First-principles data

We ran r2SCAN+D4 on Y5Cu2O4(OH)2Se2S2 in R-3m and found that its unit cell volume (hexagonal axes, 57 atoms) is 901.2 Å³.